Crystal	Symmetry	Method	Result
C14H10Cl4Fe2N8	P2_1/c	r2SCAN+rVV10	valence band DOS mass 9.7 mₑ; effective density of states in the valence band at 300 K 7.6e+20 cm⁻³; separation of the two highest valence bands in the VBM spin channel 0.00 eV
TlMoOI4	C2	r2SCAN+U+rVV10	valence band DOS mass 1.3 mₑ; effective density of states in the valence band at 300 K 3.7e+19 cm⁻³; separation of the two highest valence bands in the VBM spin channel 0.14 eV
Ga2Se3	C2/m	r2SCAN+rVV10	valence band DOS mass 3.2 mₑ; effective density of states in the valence band at 300 K 1.5e+20 cm⁻³; energy separation between the two highest valence bands 0.07 eV
CaCrO2I	C2/m	r2SCAN+U	valence band DOS mass 9.7 mₑ; effective density of states in the valence band at 300 K 7.5e+20 cm⁻³; separation of the two highest valence bands in the VBM spin channel 0.12 eV
LaBi3O4I4	Amm2	r2SCAN+rVV10	valence band DOS mass 3.5 mₑ; effective density of states in the valence band at 300 K 1.6e+20 cm⁻³; energy separation between the two highest valence bands 0.13 eV
KSnCl2F	P2_1/m	r2SCAN+rVV10	valence band DOS mass 4.2 mₑ; effective density of states in the valence band at 300 K 2.1e+20 cm⁻³; energy separation between the two highest valence bands 0.35 eV
Zr(H2PO4)(PO4)·2H2O	P21	r2SCAN+rVV10	valence band DOS mass 7.5 mₑ; effective density of states in the valence band at 300 K 5.2e+20 cm⁻³; energy separation between the two highest valence bands 0.02 eV
Ti2IBr3	Pmn2_1	r2SCAN+U+rVV10	valence band DOS mass 16 mₑ; effective density of states in the valence band at 300 K 1.5e+21 cm⁻³; separation of the two highest valence bands in the VBM spin channel 0.00 eV
Ag2Ti2P2S11	Pnma	r2SCAN+rVV10	valence band DOS mass 2.8 mₑ; effective density of states in the valence band at 300 K 1.2e+20 cm⁻³; energy separation between the two highest valence bands 0.00 eV
GdDyS2Br2	Pmm2	r2SCAN+rVV10	valence band DOS mass 1.5 mₑ; effective density of states in the valence band at 300 K 4.7e+19 cm⁻³; separation of the two highest valence bands in the VBM spin channel 0.08 eV
MnIrO6	C2	r2SCAN+rVV10	valence band DOS mass 6.0 mₑ; effective density of states in the valence band at 300 K 3.7e+20 cm⁻³; separation of the two highest valence bands in the VBM spin channel 0.00 eV
MoO2F2	Pmc2_1	r2SCAN+rVV10	valence band DOS mass 4.3 mₑ; effective density of states in the valence band at 300 K 2.2e+20 cm⁻³; energy separation between the two highest valence bands 0.62 eV
CdSnSBr2	Cmcm	r2SCAN+rVV10	valence band DOS mass 3.1 mₑ; effective density of states in the valence band at 300 K 1.4e+20 cm⁻³; energy separation between the two highest valence bands 0.00 eV
InSnF3	Cmc2_1	r2SCAN+rVV10	valence band DOS mass 5.6 mₑ; effective density of states in the valence band at 300 K 3.3e+20 cm⁻³; energy separation between the two highest valence bands 0.00 eV